Calculated properties

Task: estimate the r2SCAN+SOC result for PaSr2Tl3Se6 (space group #12).
Answer: spin splitting of the valence band 0.00 meV, valence-band spin-splitting coefficient α 0.00 eV Å, spin-splitting energy ΔE (CB) 0.00 meV and spin-splitting coefficient α for conduction electrons 0.00 eV Å